First-principles data

crystal  space group  method  result
orthorhombic K₂CuAs  Cmcm  r²SCAN+rVV10 shifted to the HSE06 gap  refractive index along the a axis at 589 nm 2.52; refractive index at 589 nm for light polarized along b 2.96; index of refraction along c at a wavelength of 589 nm 3.24
MnTi2NbO8  Cmmm  r²SCAN+U shifted to the HSE06 gap  refractive index along the a axis at 589 nm 2.36; refractive index at 589 nm for light polarized along b 2.40; index of refraction along c at a wavelength of 589 nm 2.64
Li3Sm2YTe6  C2/m  r²SCAN+rVV10 shifted to the HSE06 gap  refractive index along c* at a wavelength of 589 nm 3.03; refractive index at 589 nm for light polarized along b 3.27; refractive index along the a axis at 589 nm 3.27
trigonal CaMg₅Sb₄  P3̄m1  r²SCAN+rVV10 shifted to the HSE06 gap  refractive index perpendicular to the c axis at 589 nm 3.84; index of refraction along c at a wavelength of 589 nm 4.33
SrLaVO4  Cc  r²SCAN+U shifted to the HSE06 gap  refractive index at 589 nm for light polarized along b 2.10; index of refraction at 44° to the a-axis for a wavelength of 589 nm 2.17; 589 nm refractive index for polarization 45° off the c-axis 2.78
NaGa2VO6  C2/c  r²SCAN shifted to the HSE06 gap  refractive index at 589 nm for light polarized along b 1.88; 589 nm refractive index for polarization 56° off the c-axis 1.88; index of refraction at 31° to the a-axis for a wavelength of 589 nm 1.91
orthorhombic RaGdAgTe₃  Cmcm  r²SCAN+rVV10 shifted to the HSE06 gap  refractive index along the a axis at 589 nm 3.08; refractive index at 589 nm for light polarized along b 3.15; index of refraction along c at a wavelength of 589 nm 3.27
CoAu2(CN)8·8H2O  P-1  r²SCAN+rVV10 shifted to the HSE06 gap  index of refraction at 12° to the a-axis for a wavelength of 589 nm 1.50; principal refractive index at 589 nm (11° from b) 1.66; 589 nm refractive index for polarization 27° off the c-axis 1.72
orthorhombic Sr₃GeAs₄  Pnma  r²SCAN+rVV10 shifted to the HSE06 gap  refractive index along the a axis at 589 nm 4.27; refractive index at 589 nm for light polarized along b 3.72; index of refraction along c at a wavelength of 589 nm 4.10
triclinic C₁₆H₈Cl₂Cu₂N₄O₂  P1̄  r²SCAN+rVV10 shifted to the HSE06 gap  589 nm refractive index for polarization 5° off the c-axis 0.93; index of refraction at 19° to the a-axis for a wavelength of 589 nm 1.73; principal refractive index at 589 nm (18° from b) 2.51
C14H14BrNO4  P21  r²SCAN+rVV10 shifted to the HSE06 gap  589 nm refractive index for polarization 5° off the c-axis 1.70; refractive index at 589 nm for light polarized along b 1.73; 589 nm index of refraction with vibration direction approximately normal to (100) 1.75
orthorhombic CrH₂C₄PO₄  Cmce  r²SCAN+rVV10 shifted to the HSE06 gap  refractive index along the a axis at 589 nm 2.21; refractive index at 589 nm for light polarized along b 2.01; index of refraction along c at a wavelength of 589 nm 2.15
RbTlMnCl4  P21/m  r²SCAN+U+rVV10 shifted to the HSE06 gap  refractive index at 589 nm for light polarized along b 1.80; 589 nm index of refraction with vibration direction approximately normal to (100) 1.81; 589 nm refractive index for polarization 8° off the c-axis 1.84
rhombohedral BaMn₃(CO₃)₄  R32  r²SCAN+U shifted to the HSE06 gap  refractive index perpendicular to the c axis at 589 nm 1.79; index of refraction along c at a wavelength of 589 nm 1.61
Cs3SrSn2Br9  P-3m1  r²SCAN+rVV10 shifted to the HSE06 gap  refractive index perpendicular to the c axis at 589 nm 2.15; index of refraction along c at a wavelength of 589 nm 2.13
Tl2Ba2S3  C2/m  r²SCAN+rVV10 shifted to the HSE06 gap  refractive index at 589 nm for light polarized along b 2.84; refractive index along c* at a wavelength of 589 nm 3.07; refractive index along the a axis at 589 nm 3.20